Simulation summary

CsCd4P3 in P4/mmm was studied in PET-OMat-S (machine-learned potential), where its lowest optical-branch frequency at the BZ center (negative for an imaginary mode) equals 29.88 cm^-1.
CuSrSeF in P4/nmm was studied in AM05, where its lowest optical-branch frequency at the BZ center (negative for an imaginary mode) equals 45.79 cm^-1.